Computed values

Formula  Method  Remark  Result
Cmcm YGe(010) on Cmc21 WP2(111)  r²SCAN+rVV10  -  interface separation energy 2.61 J m-2; shortest interatomic distance across the interface 2.49 Å; contact potential difference Φ(YGe) − Φ(WP2) -0.21 eV
tetragonal TaO2(100)/orthorhombic Rb2Se3(110) interface  r²SCAN+rVV10  this method failed a lab check: work of separation  interface separation energy 0.901 J m-2
orthorhombic HfSi(001)/triclinic CaGe2O5(100) interface  r²SCAN+rVV10  this method failed a lab check: work of separation  interface separation energy 2.54 J m-2
Fm-3m NaCl(100) on C2/m As2Te3(100)  r²SCAN+rVV10  -  interface separation energy 0.167 J m-2; shortest interatomic distance across the interface 3.16 Å; interfacial dipole -0.0353 eV
orthorhombic HfSi(110)/stannite Ag2ZnSnS4(001) interface  r²SCAN+rVV10  this method failed a lab check: work of separation  interface separation energy 1.51 J m-2
β-Ta2N(0001)/zinc-blende AlSb(111)B interface  r²SCAN+rVV10  this method failed a lab check: work of separation  interface separation energy 3.33 J m-2
P-4m2 Ga2AsP(100) [zincblende (110)] on C2/c Ba2ZnO3(001)  r²SCAN+rVV10  -  interface separation energy 0.928 J m-2; shortest interatomic distance across the interface 1.65 Å; interfacial dipole 2.62 eV
Pnma GdAlO3(001) on P-3m1 BaMg2As2(10-11)  r²SCAN+rVV10  -  interface separation energy 1.02 J m-2; shortest interatomic distance across the interface 1.98 Å; interfacial dipole 0.07 eV